First-principles data

Within r2SCAN+DMFT at 600 K, paramagnetic, Hf2TiN2 (C2/m) is found to have a DMFT mass enhancement 1/Z of 1.07, a DMFT electronic specific heat coefficient per formula unit of 4.4 mJ/(mol K²), a DMFT local moment μ_loc (instantaneous) of 1.475 Bohr magnetons, a long-time local moment from DMFT of 0.06 Bohr magnetons and a paramagnetic DMFT band gap of 0.0 eV.
Mobile holes (h⁺) in potassium nitrate-IV was studied in r2SCAN + spin-orbit coupling (remark: The holes are so heavy that they may hop rather than move in bands, which the calculation assumes), where its thermopower at 900 K for a doping level of 1e+18 cm⁻³ equals 868 uV/K, its thermopower at 900 K for a doping level of 1e+19 cm⁻³ equals 669 uV/K, its thermopower at 900 K for a doping level of 1e+20 cm⁻³ equals 470 uV/K and its thermopower at 900 K for a doping level of 1e+21 cm⁻³ equals 270 uV/K.
Within DD-RSH-CAM, N incorporated on the O sublattice (N_{O}) in YMo₂SbO₉ (No. 15) (site 8f at 0.19 0.41 0.92) is found to have an E(+/0) - E_VBM of 1.78 eV, an E_CBM - E(+/0) of 3.68 eV, an E(0/−) - E_VBM of 2.30 eV and an E_CBM - E(0/−) of 3.16 eV.
Cs₄TlCa₃F₁₂ (No. 229) was studied in r2SCAN, where its convex hull distance ΔE_hull equals 45 meV atom⁻¹, its cohesion energy equals 4.45 eV per atom, its ρ_calc equals 4.71 g/cm^3 and its heat of formation with spin-orbit effects included equals -3.364 eV per atom.
Ga₂Te₅ (digallium pentatelluride) (No. 9) was studied in r2SCAN+rVV10, where its bulk modulus divided by modulus of rigidity equals 1.63, its vl equals 2.55 km s⁻¹, its transverse wave speed cT equals 1.48 km s⁻¹, its mean sound velocity vm equals 1.65 km s⁻¹, its Debye temp. equals 154 K and its κ_min equals 0.30 W/m-K.
ZrRu2RhB (P4/mmm) was studied in r2SCAN, where its calculated VBM–CBM gap equals 0.00 eV.
Mg₂Pd₃Cu (No. 123) was studied in r2SCAN, where its nearest-neighbour bond length d(Pd–Cu) equals 2.62 angstrom and its nearest-neighbour bond length d(Mg–Pd) equals 2.68 angstrom.
Within r2SCAN, Cu₃Ag (No. 15) is found to have a DOS at the Fermi level of 0.28 per eV per atom.
GeTeSeS glass (atomic ratio Ge:Te:Se:S = 27:36:27:10) was studied in r2SCAN+rVV10 (remark: a learned potential made the glass), where its mean Z*_Ge equals 2.45 e, its mean Z*_S equals -1.89 e, its mean Z*_Se equals -1.51 e and its mean Z*_Te equals -0.23 e.
Within r2SCAN, Sr₃Cu₂As₄ (No. 12) is found to have a Drude plasma energy ħΩ_p of 1.00 eV, a Fermi velocity vF (rms) of 4.62 ×10⁵ m/s, a ρ·λ of 263 ×10⁻¹⁶ Ω m², a smallest intraband plasma frequency of 0.37 eV, a highest plasma frequency ωp in any direction of 1.44 eV and a product of resistivity and electron mean free path along the most favourable axis of 146 ×10⁻¹⁶ Ω m².
The C–Ge complex (C_{O}–Ge_{Zr}) in m-zirconia was studied in r2SCAN (remark: the host may rearrange around C_O–Ge_Zr(+6); C_O–Ge_Zr(+6) may not be converged), where its E(6+/4+) - E_VBM equals 0.94 eV.
bcc cobalt was studied in r2SCAN, where its net magnetization equals 2.04 T and its degree of spin polarisation at the Fermi energy equals -72 %. Measurements on Co (bcc, Im-3m) find a saturation magnetisation of 0.901 T (1.1 nm film on GaAs(001)).
Mn₃Fe₂Pd (No. 156) was studied in PET-OMat-S (machine-learned potential) (remark: not the ground state), where its Voigt–Reuss–Hill shear modulus equals 97.37 GPa, its Young's modulus (Voigt–Reuss–Hill average) equals 234.6 GPa, its elastic stiffness coefficient c11 equals 296.7 GPa, its elastic stiffness coefficient c12 equals 77.95 GPa, its elastic stiffness coefficient c13 equals 31.41 GPa and its elastic stiffness coefficient c33 equals 316.4 GPa.
An isolated Ru impurity in rock salt titanium carbide was studied in r2SCAN (remark: it replaces Ti; with a chemical potential of -1.96 eV for the replaced atom), where its E_sol relative to the pure solute element equals 1.45 eV.
Within r2SCAN, V₄MoIr₅ (No. 123) is found to have a density of states at the Fermi level with spin-orbit coupling of 0.77 per eV per atom.
Within r2SCAN+rVV10, a cubic SrN₂O₆(110)/rhombohedral SnSb₂Te₄(0001) junction is found to have an ideal work of separation (W_sep) of 0.182 J m⁻², a minimum distance across the interface d_min of 3.19 angstrom and an interfacial dipole of 0.367 eV.
Y₆CoRh₅ (No. 65) was studied in r2SCAN + spin-orbit coupling, where its magnetic anisotropy constant K equals 0.043 MJ/m³ and its E_MAE equals 0.064 meV per magnetic atom.
naldrettite (Pd₂Sb) was studied in r2SCAN, where its average QTAIM atomic volume of Pd equals 17.3 Å³ and its average QTAIM atomic volume of Sb equals 18.2 Å³.
L21 ScCu₂Al was studied in r2SCAN, where its G equals 57 GPa and its E equals 147 GPa.
Within PBEsol, CaCdZn3Se5 (Imm2) (remark: doubtful) is found to have a mean high-frequency relative permittivity of 6.778 and a polarization-averaged long-wavelength refractive index of 2.603.
YScRh (No. 11) was studied in r2SCAN, where its absorption cross section per unit volume of a small sphere in water from 400 to 700 nm equals 16 μm²/μm³ and its absorption cross section per unit volume of a small sphere in water from 700 to 1350 nm equals 6.0 μm²/μm³.
Li incorporated on the Ca sublattice (Li_{Ca}) in tetragonal calcium tungstate (in the growth that favours it most) was studied in r2SCAN with HSE06 band edges, where its ΔEf(q = +1) with the Fermi energy at the VBM equals 2.06 eV, its ΔEf(q = 0) with the Fermi energy at the VBM equals 2.50 eV and its ΔEf(q = -1) with the Fermi energy at the VBM equals 3.50 eV.
Within r2SCAN, HoErO₂Se (No. 11) (remark: 4f levels left out) is found to have a calculated Eg^dir of 3.44 eV.
Within r2SCAN, Ca₅Pt₄Au (No. 123) is found to have a reflectivity at 450 nm of 59 %, a reflectivity at 550 nm of 70 %, a reflectivity at 633 nm of 74 % and a reflectivity at 650 nm of 75 %.
Ti incorporated on the In sublattice (Ti_{In}) in Cu₂InAlS₂Se₂ (No. 1) (1 in 4) was studied in r2SCAN, where its cell parameter a equals 5.509 angstrom, its unit-cell parameter b equals 5.517 angstrom, its c lattice constant equals 6.773 angstrom, its ⟨dNN⟩ (dopant site, 4-fold coordination) equals 2.446 angstrom and its relative change in mean atomic volume equals -0.995 %.
Within r2SCAN, MgPtTeO₆ (No. 163) (at 300 K) is found to have a lattice thermal conductivity along the a axis of 23 W/m-K, a lattice contribution to the b-axis thermal conductivity of 23 W/m-K and a lattice thermal conductivity along [001] of 5.8 W/m-K.
F-43m AlAs(110) on P21/c Ca3WO6(10-1) was studied in r2SCAN+rVV10 with HSE06 band edges, where its valence-band edge of the film above that of the substrate equals 3.16 eV and its conduction-band edge of the film above that of the substrate equals 0.52 eV.
Co₄NiPd₃ (No. 166) was studied in PBEsol, where its formation enthalpy equals 0.10 eV per atom.
Within r2SCAN+rVV10, NbRhCu₄ (No. 216) is found to have a V/N of 12.5 Å³/atom.
Within r2SCAN, Ge₅Si(001) (No. 12) (10.2 Å film, hydrogen-capped) is found to have a calculated VBM–CBM gap of 1.47 eV.
Within r2SCAN, Y₂Ni₂In (No. 71) is found to have a lowest ω_opt(Γ) (< 0 if imaginary) of 103.5 cm^-1.
La₃Sc₅O₁₂ (No. 230) was studied in r2SCAN, where its La-site Vzz equals 8.18 ×10²¹ V/m², its La-site field-gradient asymmetry parameter equals 0.80, its La NQCC (absolute value) equals 40.7 MHz, its highest-frequency La NQR line equals 8.13 MHz, its O-site Vzz equals -1.08 ×10²¹ V/m² and its O-site field-gradient asymmetry parameter equals 0.83.